compound; symmetry; theory; result; measured
orthoferrite YFeO3; -; r2SCAN+U; "energy above the hull (EAH) 0.0 meV/atom; D_calc 5.67 g cm⁻³"; density 5.667 g/cm³ (perovskite, from unit-cell volume)
triclinic C19H14F2O5; #2; r2SCAN+rVV10; "energy above the hull (EAH) 286 meV/atom; E_coh 5.19 eV atom⁻¹; D_calc 1.58 g cm⁻³"; -
monoclinic K3PuBr7; #8; r2SCAN+rVV10; "energy above the hull (EAH) 63 meV/atom; E_coh 3.31 eV atom⁻¹; D_calc 3.95 g cm⁻³; SOC-corrected formation energy -1.790 eV atom⁻¹"; -
post-perovskite Fe2O3; -; r2SCAN+U; "energy above the hull (EAH) 176 meV/atom; D_calc 5.55 g cm⁻³"; Fe2O3 (α (hematite), R-3c): density 5.26 g/cm³